[r2SCAN+U+rVV10 shifted to the HSE06 gap] NaIn2TiI6 (P1): calculated blueshift of the absorption onset from the bandgap = 0.18 eV, energy at which direct absorption first reaches 10 per micrometre = 2.18 eV, direct optical absorption coefficient α at λ = 589 nm = 9.2 per μm, η_max of an ideal 0.5 μm thick solar cell (direct transitions only) = 21.0 %
[r2SCAN meta-GGA] BaAu2Si2 (Fddd): average net Bader charge per Ba atom = 1.36 e, average net Bader charge per Au atom = -1.05 e, average net Bader charge per Si atom = 0.36 e